ZnHfN2 in P3m1 was studied in AMSET without the carriers' screening of phonons (r²SCAN's bands fitted to HSE06's, with spin-orbit coupling), where its μ$_h$ (AMSET, 600 K) equals 21 cm2/V·s, its AMSET-calculated p-type power factor maximized over carrier concentration at 600 K equals 8.4 μW/(cm K²), its Seebeck coefficient calculated with AMSET at 600 K and a hole concentration of 10¹⁹ cm⁻³ equals 332 μV K⁻¹, its p-type zT_max at 600 K for an assumed κ$_{lat}$ equals 0.34, its AMSET-calculated p-type mobility at 600 K along the axis with the second-highest mobility equals 28 cm2/V·s and its Fröhlich scattering rate for holes in the pristine material at 600 K equals 125.0 per ps.
Cu$_2$BeSiSe$_4$ in #121 was studied in AMSET without the carriers' screening of phonons (r²SCAN's bands fitted to HSE06's, with spin-orbit coupling), where its μ$_h$ (AMSET, 600 K) equals 45 cm2/V·s, its AMSET-calculated p-type power factor maximized over carrier concentration at 600 K equals 17.7 μW/(cm K²), its Seebeck coefficient calculated with AMSET at 600 K and a hole concentration of 10¹⁹ cm⁻³ equals 384 μV K⁻¹, its p-type zT_max at 600 K for an assumed κ$_{lat}$ equals 0.66, its AMSET-calculated p-type mobility at 600 K along the axis with the second-highest mobility equals 44 cm2/V·s and its Fröhlich scattering rate for holes in the pristine material at 600 K equals 54.5 per ps.
Cd2Ge2AsP3 in C2 was studied in AMSET without the carriers' screening of phonons (r²SCAN's bands fitted to HSE06's, with spin-orbit coupling), where its μ$_h$ (AMSET, 600 K) equals 126 cm2/V·s, its AMSET-calculated p-type power factor maximized over carrier concentration at 600 K equals 28.5 μW/(cm K²), its Seebeck coefficient calculated with AMSET at 600 K and a hole concentration of 10¹⁹ cm⁻³ equals 331 μV K⁻¹, its p-type zT_max at 600 K for an assumed κ$_{lat}$ equals 0.84, its AMSET-calculated p-type mobility at 600 K along the axis with the second-highest mobility equals 110 cm2/V·s and its Fröhlich scattering rate for holes in the pristine material at 600 K equals 30.1 per ps.